1. Pb₂ZnCdSb₄ (#82): DFT-PBEsol unit cell volume 544.8 Å³, number of formula units Z 2, volume per atom 34.05 Å³
2. CuPd₉Sb₂ (#123): DFT-r2SCAN unit cell volume 186.5 Å³, number of formula units Z 1